r2SCAN+rVV10 run on Ag2SnSbTe4 (P2/m, No. 10) finished: G-modulus = 24.7 GPa, Young's modulus of elasticity = 64.9 GPa, ν = 0.32, theoretical density = 7.30 g/cm3, bulk modulus under hydrostatic loading = 58.5 GPa, AU = 0.83
r2SCAN+rVV10 run on CuN4O10 (P21/m, No. 11) finished: G-modulus = 14.1 GPa, Young's modulus of elasticity = 35.9 GPa, ν = 0.27, theoretical density = 2.69 g/cm3, bulk modulus under hydrostatic loading = 24.4 GPa, AU = 1.1
r²SCAN run on Ba4PoO6 (R-3c, No. 167) finished: G-modulus = 34 GPa, Young's modulus of elasticity = 88 GPa
r²SCAN run on Ba3Y2WO9 (P-3m1) finished: G-modulus = 73.3 GPa, Young's modulus of elasticity = 186 GPa, ν = 0.27, theoretical density = 6.54 g/cm3, bulk modulus under hydrostatic loading = 132 GPa, AU = 0.38
r2SCAN+rVV10 run on Ag2GeTe3 (Imm2) finished: G-modulus = 12 GPa, Young's modulus of elasticity = 34 GPa
r²SCAN run on Rb2AgRhF6 (Fm-3m) finished: G-modulus = 18.3 GPa, Young's modulus of elasticity = 49.7 GPa, ν = 0.35, theoretical density = 5.04 g/cm3, bulk modulus under hydrostatic loading = 57.1 GPa, AU = 1.0
r²SCAN run on Cs2SrPb(CO3)TeF2 (P-6m2) finished: G-modulus = 16.6 GPa, Young's modulus of elasticity = 43.5 GPa
r²SCAN run on YAgZn (P63/mmc, No. 194) finished: G-modulus = 20.7 GPa, Young's modulus of elasticity = 56.4 GPa, ν = 0.37, theoretical density = 6.91 g/cm3, bulk modulus under hydrostatic loading = 62.7 GPa, AU = 1.1
r²SCAN run on Sr2RhIr2 (Immm, No. 71) finished: G-modulus = 42.0 GPa, Young's modulus of elasticity = 110 GPa, ν = 0.32, theoretical density = 9.72 g/cm3, bulk modulus under hydrostatic loading = 91.9 GPa, AU = 1.4
r²SCAN run on θ-alumina finished: G-modulus = 113 GPa, Young's modulus of elasticity = 287 GPa; vs experiment: Al2O3 (phase not stated): shear modulus 163.4 GPa, Young's modulus 380 GPa (whisker)
r2SCAN+rVV10 run on high-temperature clinoenstatite (magnesium metasilicate) (C2/c, No. 15) finished: G-modulus = 69 GPa, Young's modulus of elasticity = 175 GPa; vs experiment: MgSiO3 (enstatite, orthorhombic pyroxene): shear modulus 75.7 GPa (298 K, isotropic average); MgSiO3 (phase not stated): Young's modulus 90 GPa (ceramic)
r²SCAN run on ScTiAu6 (Pmm2, No. 25) finished: G-modulus = 46.3 GPa, Young's modulus of elasticity = 126 GPa, ν = 0.36, theoretical density = 15.2 g/cm3, bulk modulus under hydrostatic loading = 148 GPa, AU = 0.39